## Y4Hf3O12 (space group P-1), interstitial H, in the growth that favours it most
r²SCAN with HSE06 band edges results
midgap formation energy: 1.12 eV

## TiCa4N4 (space group P-1), Co_Ti defect, growth conditions most conducive to defect formation
r²SCAN with HSE06 band edges results
midgap formation energy: 1.42 eV

## MgSrB2O5 (space group P2_1/c), H_i defect, growth conditions most conducive to defect formation
r²SCAN with HSE06 band edges results
midgap formation energy: 1.76 eV

## AgC6F5 (space group Cmcm), O_F defect, 8g site at (0.24, 0.4, 0.25), under growth conditions most favorable to the defect
r²SCAN+rVV10 with HSE06 band edges results
midgap formation energy: 0.67 eV